According to r2SCAN+rVV10, RuMnTiHf (P4mm, #99) (remark: another spin order may be lower) has a total spin moment of 0.65 μB per formula unit.
According to r2SCAN meta-GGA, Sr4CaPtTl2 (Fmmm) has a total spin moment of 0.15 μB per formula unit.
At the r2SCAN meta-GGA level, CrW$_{2}$NbN$_{2}$ (P4mm, #99) (remark: another spin order may be lower) shows a total spin moment of 1.90 μB per formula unit.
According to DFT (PBEsol), Ni$_{2}$CoFe (Pmmm, #47) (remark: doubtful; another spin order may be lower) has a total spin moment of 5.56 μB per formula unit.
According to r2SCAN meta-GGA, VAl$_{2}$CoO$_{6}$ (R3, #146) has a total spin moment of 0.00 μB per formula unit.
At the r2SCAN+rVV10 level, CaBa$_{5}$C$_{12}$O$_{12}$N$_{12}$ (R-3, #148) shows a total spin moment of 0.00 μB per formula unit.
According to r2SCAN+rVV10, AgSbCl (P-3m1, #164) has a total spin moment of 0.00 μB per formula unit.
At the r2SCAN meta-GGA level, Ta$_{3}$Se$_{2}$ (I4/mmm, #139) shows a total spin moment of 0.00 μB per formula unit.
At the r2SCAN+U level, Sr2CoMnO6 (P4/mmm) shows a total spin moment of 0.00 μB per formula unit.
According to r2SCAN meta-GGA, Co2Ir3Pd3 (P-3m1) has a total spin moment of 5.89 μB per formula unit.
According to r2SCAN+rVV10, CsZnNpS3 (Cmcm) has a total spin moment of 4.00 μB per formula unit.
According to r2SCAN+rVV10, FeAsO$_{3}$ (R-3, #148) has a total spin moment of 0.00 μB per formula unit.
At the PBEsol+U level, Fe$_{3}$Th (R-3m, #166) shows a total spin moment of 5.48 μB per formula unit.
At the r2SCAN meta-GGA level, Mn$_{4}$Ag$_{3}$KF$_{12}$ (Amm2, #38) shows a total spin moment of 0.00 μB per formula unit.
According to HSE06 hybrid DFT, Ni$_{4}$PtFe$_{4}$Mn (P4mm, #99) (remark: another spin order may be lower) has a total spin moment of 19.14 μB per formula unit.
At the r2SCAN+U level, Mo$_{2}$TaO$_{6}$ (P4$_{2}$nm, #102) shows a total spin moment of 0.00 μB per formula unit.
According to r2SCAN meta-GGA, TcFr$_{2}$F$_{6}$ (P-3m1, #164) has a total spin moment of 0.00 μB per formula unit.
At the DFT (PBEsol) level, V$_{3}$Ba$_{2}$O$_{9}$ (P2$_{1}$, #4) (remark: other calculations of this phase find no net moment) shows a total spin moment of 1.00 μB per formula unit.
At the r2SCAN meta-GGA level, PbPd$_{5}$As (P4/mmm, #123) shows a total spin moment of 0.00 μB per formula unit.
At the r2SCAN+U level, Fe$_{2}$OF$_{4}$·2H$_{2}$O (Cmce, #64) shows a total spin moment of 0.00 μB per formula unit.
At the r2SCAN meta-GGA level, Al$_{2}$Cu$_{3}$Y (P6/mmm, #191) shows a total spin moment of 0.00 μB per formula unit.
According to r2SCAN+D4, Sc5Sn3 (P63/mcm) has a total spin moment of 0.00 μB per formula unit.
According to r2SCAN meta-GGA, MnPd5 (Amm2) has a total spin moment of 0.00 μB per formula unit.
At the PBEsol+U level, AgGdOSe (P4/nmm, #129) (remark: another spin order may be lower) shows a total spin moment of 7.0 μB per formula unit.